- scandium gallium yttrium nitride ScGa$_{2}$YN$_{4}$ (space group Pmm2, No. 25): r2SCAN meta-GGA conventional cell volume (8 atoms) 110.2 Å³
- AgBeBO$_{3}$ (space group P2$_{1}$, No. 4): r2SCAN+rVV10 conventional cell volume (12 atoms) 124.1 Å³, volume per atom 10.34 Å³
- vanadium molybdenum phosphide VMoP$_{2}$ (space group P-6m2, No. 187): GGA-PBEsol conventional cell volume (4 atoms) 54.12 Å³
- CrNb4Se8 (space group P63/mmc): r2SCAN+rVV10 conventional cell volume (Z = 2) 526.5 Å³